Calculated properties

formula, space group, system, method, work function φ [eV]
(11-20) intermetallic Ag6Cu surface, "R-3, #148", thickness t = 11.2 Å, r²SCAN, 4.16
(0 0 1) intermetallic SrRhPdBi2 surface, "P2_1/m, #11", "outermost layer half a layer of Sr, subsurface Pd", r2SCAN+rVV10, 2.40
molybdenum nickel silicide MoNiSi, "Pnma, #62", "(0 1 3) surface plane, spin-restricted", r²SCAN, 4.68
vanadium carbide V5C2, "C2/c, #15", (1 1 -1) surface plane, r²SCAN, 3.74
Mg4CuGa, I422, "(100) surface, ending in 2 Mg over CuGa", r²SCAN, 3.50
(11-20) intermetallic La6NiGa2 surface, "P-62m, #189", "outermost layer 2 La, subsurface La", r²SCAN, 3.07
(1 0 0) intermetallic Ca3Pd2Au7 surface, "C2/m, #12", thickness t = 4.5 Å, GGA-PBEsol, 4.02
Ca2Ir2Si, C2/c, "(11-1) surface, ending in Ca over Si", r²SCAN, 2.90
(10-11) intermetallic Ta2Ni3Ga surface, "P6_3/mmc, #194", -, r²SCAN, 4.05
lanthanum ruthenium germanide LaRu2Ge2, "I4/mmm, #139", "(0 0 1) surface plane, outermost layer La, subsurface Ge", r²SCAN, 1.96
(10-10) intermetallic Sc2HfZn6 surface, "P6/mmm, #191", thickness t = 19.3 Å, GGA-PBEsol, 4.23
(0 0 1) intermetallic Yb3Pd2Ga9 surface, "Immm, #71", "outermost layer Yb, subsurface 2 Ga", r²SCAN, 3.52
LaFeRhGe2, I-4m2, "(001) surface, ending in Ge over FeRh", r²SCAN, 4.89
nickel germanide Ni5Ge3, "C2/c, #15", "(1 3 1) surface plane, spin-restricted", r²SCAN, 4.89
(3 0 1) intermetallic MgFeCo surface, "Imma, #74", -, r²SCAN, 3.83
titanium manganese telluride Ti2MnTe6, -, 2D form, mBEEF, 5.15